Calculated properties

1. SrZnAsO (No. 164): r2SCAN mean Bader charge on strontium atoms 1.53 e, mean Bader charge on zinc atoms 0.62 e, mean Bader charge on arsenic atoms -0.70 e, mean Bader charge on oxygen atoms -1.45 e